Simulation summary

corundum (Al2O3), substitutional Ca impurity at the Al site complexed with an Al vacancy defect by DFT (r2SCAN) (remark: Ca_Al–v_Al(-1) can rearrange into a lower defect; Ca_Al–v_Al can rearrange into a lower defect) -> transition level ε(2-/-) measured from the VBM 1.09 eV
bixbyite In2O3 (Ia-3), C on O's site next to Ge on In's site by DFT (r2SCAN) (remark: at or just beyond a band edge in HSE06) -> transition level ε(0/3+) measured from the VBM 1.83 eV